According to DFT (r2SCAN), BaAg3Al5 (No. 63) has a distance to the convex hull of 14 meV per atom, an atomization energy per atom of 3.37 eV/atom, an electronic density of states at the Fermi level N(EF) of 0.32 per eV per atom, a γ_bare of 6.75 mJ/(mol K²) and a density of 5.26 g/cm^3.
According to DFT (r2SCAN), SrTiIr2Al (No. 119) has a distance to the convex hull of 85 meV per atom, an atomization energy per atom of 5.64 eV/atom, an electronic density of states at the Fermi level N(EF) of 0.49 per eV per atom, a γ_bare of 5.85 mJ/(mol K²), a density of 9.34 g/cm^3 and a SOC-corrected formation energy of -0.761 eV/atom.